When Be3Ni(221) surface (Pm-3m, #221) (without spin polarization) is calculated with r2SCAN, the workfunction is 4.83 eV.

When MoN(100) surface (Pnma, #62) (outermost layer N, subsurface 2 Mo) is calculated with r2SCAN, the workfunction is 5.60 eV. When MoN (phase not stated) is measured, the work function is 5.33 eV (capacitor top electrode material).

When hcp Co(10-11) surface (outermost layer Co, subsurface Co) is calculated with r2SCAN, the workfunction is 4.68 eV. Measurements on Co (P63/mmc) find a work function of 5 eV (approximate mid-value of reported values).

When the (11-20) surface of BaCa2Zn2Ga2 (R-3m) (11.4 Å film) is calculated with r2SCAN, the workfunction is 3.18 eV.

We ran r2SCAN on Co21Ge2B6(100) surface (Fm-3m, #225) (outermost layer B, subsurface 2 Ge) and found that its workfunction is 4.84 eV.

We ran r2SCAN on pyrite-type RuO2(110) surface (outermost layer O, subsurface Ru2O2) and found that its workfunction is 5.00 eV. In experiments on RuO2 (P42/mnm), the work function is 5 eV.

We ran r2SCAN on ZrTh3C4(01-15) surface (R-3m, #166) and found that its workfunction is 2.53 eV.

We ran r2SCAN on AlBeTa4(221) surface (P4/mcc, #124) and found that its workfunction is 4.19 eV.